Calculated properties

## Bi$_2$In$_3$ [C2/m, No. 12]
DFT (LDA) results
unit-cell volume: 309.0 Å³
number of atoms in the cell: 10

## Zr$_8$C$_3$As$_2$N$_3$ [P$\bar{3}$m1, No. 164]
DFT (r2SCAN) results
unit cell volume (Z = 1): 228.8 Å³